Simulation summary

Compound	Symmetry	System	Theory	net spin magnetic moment per cell [Bohr magnetons]	Highest spin moment of any atom [Bohr magnetons]
K4RhO5	I4	neutral O vacancy (site 1 of 2), 30-atom cell	r2SCAN	9	1.493